Q: What does r2SCAN give for the (10-10) surface of Zr5InPb3 (P63/mcm) (remark: on (10−10), with the saddle 0.26 eV below the gas)?
A: The kinetic barrier to dissociative adsorption of NH3 gas with the r2SCAN meta-GGA is 0.00 eV.